DFT results

rhombohedral Li2Bi4Te (space group R-3m) by r²SCAN+D4 → cell volume (hexagonal axes) 659.0 Å³, number of atoms in the cell 21
B2 ZrRu (space group Pm-3m) by r²SCAN+D4 → cell volume (2 atoms) 34.44 Å³
rhombohedral OsGaCl6 (space group R-3m) by PET-OMat-S (machine-learned potential) (remark: not the ground state) → cell volume (hexagonal axes, 24 atoms) 883.9 Å³, volume per atom 36.83 Å³
monoclinic Y6P2SbAs3 (space group Cm) by DFT (PBEsol) → cell volume 573.5 Å³, number of formula units Z 2
tetragonal Sr2ZrTiO6 (space group I4/m) by DFT (PBE) → cell volume 266.4 Å³, number of formula units Z 2, volume per atom 13.32 Å³
BiIn2SbTe6 (space group Pm) by HSE06+D3 → cell volume 323.1 Å³, number of formula units Z 1, volume per atom 32.31 Å³
tetragonal Li2MgCdAs2 (space group P-4m2) by LAK → cell volume (6 atoms) 124.6 Å³
orthorhombic TeO2 (space group Fdd2) by hybrid DFT (HSE06) (remark: doubtful: it relaxed to a cell whose proportions differ from the given one's by over 8%) → cell volume 388.9 Å³, number of formula units Z 8
orthorhombic Se6S2 (space group Fddd) by DFT (r2SCAN) → cell volume (128 atoms) 4128 Å³, volume per atom 32.25 Å³
α-CsHF2 (space group I4/mcm) by PET-OMAD-S (machine-learned potential) → cell volume 286.8 Å³, number of atoms in the cell 16, volume per atom 17.93 Å³
tetragonal La5TlSe4 (space group I4/m) by PET-MAD-S 1.6 (machine-learned potential) → cell volume (Z = 2) 590.2 Å³
orthorhombic NbCo6Cu5 (space group Cmmm) by HISS (remark: doubtful: it relaxed to a cell whose proportions differ from the given one's by over 8%) → cell volume (24 atoms) 307.9 Å³
monoclinic Tl3BiCu2Te4 (space group C2/m) by r²SCAN+rVV10 → cell volume (20 atoms) 591.6 Å³
hexagonal Ti2Ge (space group P-62m) by DFT (r2SCAN) → cell volume 146.2 Å³, number of atoms in the cell 9
rhombohedral Rh6Al6Si2Ge (space group R-3) by PET-MAD-S 1.6 (machine-learned potential) → cell volume (hexagonal axes, 45 atoms) 671.1 Å³
TiNb10Cu (space group P4mm) by DFT (r2SCAN) → cell volume 208.8 Å³, number of formula units Z 1
half-Heusler YPdBi (space group F-43m) by DFT (PBEsol) → cell volume 291.3 Å³, number of atoms in the cell 12
C12H36Br2P4Tc (space group I-42m) by r²SCAN+rVV10 → cell volume 1047 Å³, number of atoms in the cell 110, volume per atom 9.520 Å³
rhombohedral MgZnO2 (space group R-3m) by PBEsol+D3 → cell volume (hexagonal axes) 112.7 Å³, number of formula units Z 3
trigonal Ge2SbBiTe5 (space group P3m1) by rev-vdW-DF2 → cell volume 276.2 Å³, number of formula units Z 1, volume per atom 30.69 Å³
rhombohedral YSc3O6 (space group R-3) by DFT-LDA → cell volume (hexagonal axes) 377.9 Å³, number of formula units Z 3
Ba2B2O3F4 (space group R32) by hybrid DFT (HSE06) → cell volume (hexagonal axes, 33 atoms) 444.5 Å³
orthorhombic Ba2HfOS3 (space group Immm) by DFT (PBEsol) → cell volume 328.6 Å³, number of formula units Z 2
orthorhombic HfBr2Cl (space group Amm2) by rev-vdW-DF2 → cell volume (Z = 4) 455.2 Å³